DFT results

Task: estimate the PET-OMAD-S+D3(BJ) (machine-learned potential) result for an atomically thin sheet of BiSbSeTe₂ (space group C2/m) (1-layer slab).
Answer: cleavage energy 0.70 J/m²

Q: What does PBE+D3(BJ) give for an atomically thin sheet of Bi₂Te₂S (space group R3̄m) (1-layer slab)?
A: The cleavage energy is 0.42 J/m².

Q: What does optB88-vdW give for an atomically thin sheet of ordered Hf₀.₅Zr₀.₅S₂ (space group P2/m) (3 monolayers)?
A: The cleavage energy is 0.42 J/m².

Q: What does DFT (LDA) give for an atomically thin sheet of C (space group Fmmm) (3 monolayers) (remark: doubtful: the reference from which the result counts may be unsound)?
A: The cleavage energy is 0.14 J/m².

Q: What does DFT-PBE give for a sheet of Mo2Se3Te (space group Pmc21) (1 layer) (remark: doubtful: it includes the strain energy of another functional's geometry)?
A: The cleavage energy is -0.10 J/m².

Task: estimate the PBE+D3(BJ) result for an atomically thin sheet of ReSTe (space group R3m) (1-layer slab).
Answer: cleavage energy 0.63 J/m²

Task: estimate the DFT (LDA) result for an atomically thin sheet of BP (space group P6₃/mmc) (2 monolayers).
Answer: cleavage energy 0.18 J/m²

Task: estimate the PBE+D3(BJ) result for an atomically thin sheet of ordered InSe₀.₅S₀.₅ (space group P2₁/m) (1-layer slab).
Answer: cleavage energy 0.47 J/m²

Q: What does PBE+D3(BJ) give for a sheet of Ti2Sn2S7Se (space group Cm) (2 layers)?
A: The cleavage energy is 0.42 J/m².

Q: What does SevenNet-0+D3(BJ) (machine-learned potential) give for a sheet of In3Se2S (space group Cm) (1 layer)?
A: The cleavage energy is 0.28 J/m².

Task: estimate the optB88-vdW result for an atomically thin sheet of TiSnS₄ (space group C2/m) (2 monolayers).
Answer: cleavage energy 0.40 J/m²

Q: What does PET-MAD-S 1.6+D3(BJ) (machine-learned potential) give for a sheet of WMoS4 (space group Pmma) (2 layers)?
A: The cleavage energy is 0.51 J/m².

Task: estimate the rVV10 result for an atomically thin sheet of W₂CrMoO₁₂ (space group Cm) (2 monolayers) (remark: doubtful).
Answer: cleavage energy 0.47 J/m²

Task: estimate the PBE+D3(BJ) result for an atomically thin sheet of ordered WS₁.₅Se₀.₅ (space group Cm) (3 monolayers).
Answer: cleavage energy 0.60 J/m²

Q: What does SevenNet-0+D3(BJ) (machine-learned potential) give for an atomically thin sheet of monoclinic InSe (space group C2/m) (1-layer slab)?
A: The cleavage energy is 0.39 J/m².

Q: What does rVV10 give for an atomically thin sheet of ordered GeS₀.₅Se₀.₅ (space group P2₁/m) (1-layer slab)?
A: The cleavage energy is 0.51 J/m².

Q: What does PBE+D3(BJ) give for an atomically thin sheet of α-SnO (space group P4/nmm) (2 monolayers)?
A: The cleavage energy is 0.58 J/m².

Q: What does MACE-MPA-0+D3(BJ) (machine-learned potential) give for an atomically thin sheet of ordered Sb₂Se₁.₅Te₁.₅ (space group P1̄) (1-layer slab)?
A: The cleavage energy is 0.43 J/m².

Task: estimate the PBE+D3(BJ) result for an atomically thin sheet of Bi₄SSeTe₄ (space group C2/m) (2 monolayers).
Answer: cleavage energy 0.43 J/m²

Task: estimate the MACE-MPA-0+D3(BJ) (machine-learned potential) result for an atomically thin sheet of InAlS₃ (space group Cm) (1-layer slab).
Answer: cleavage energy 0.32 J/m²

Q: What does DFT (LDA) give for an atomically thin sheet of CuSnO₂ (space group P4mm) (1-layer slab) (remark: doubtful)?
A: The cleavage energy is 0.43 J/m².

Task: estimate the PBE+D3(BJ) result for a sheet of HfSTe (space group P3m1) (4 layers).
Answer: cleavage energy 0.46 J/m²

Q: What does r2SCAN+D3(BJ) give for a sheet of β-PbO (space group Pbcm) (3 layers)?
A: The cleavage energy is 0.36 J/m².

Task: estimate the rev-vdW-DF2 result for a sheet of GeTiO3 (space group R-3) (2 layers).
Answer: cleavage energy 0.19 J/m²

Task: estimate the PET-OMat-S+D3(BJ) (machine-learned potential) result for an atomically thin sheet of SnP₂S₆ (space group R3) (2 monolayers).
Answer: cleavage energy 0.29 J/m²

Q: What does DFT (LDA) give for an atomically thin sheet of alpha-MgCl₂ (space group R3̄m) (2 monolayers)?
A: The cleavage energy is 0.17 J/m².

Q: What does PBE+D3(BJ) give for an atomically thin sheet of TaWSe₄ (space group Cm) (2 monolayers)?
A: The cleavage energy is 0.64 J/m².

Task: estimate the DFT (LDA) result for an atomically thin sheet of WSSe (space group R3m) (2 monolayers).
Answer: cleavage energy 0.24 J/m²

Q: What does PBE+D3(BJ) give for an atomically thin sheet of HfSSe (space group P2₁/m) (2 monolayers)?
A: The cleavage energy is 0.41 J/m².

Task: estimate the rev-vdW-DF2 result for an atomically thin sheet of BN (space group Fmm2) (5 monolayers) (remark: doubtful).
Answer: cleavage energy 0.37 J/m²

Q: What does rev-vdW-DF2 give for an atomically thin sheet of NbSnS₄ (space group P2/m) (2 monolayers)?
A: The cleavage energy is 0.38 J/m².

Task: estimate the SevenNet-l3i5+D3(BJ) (machine-learned potential) result for an atomically thin sheet of β-GaSe (2 monolayers).
Answer: cleavage energy 0.31 J/m²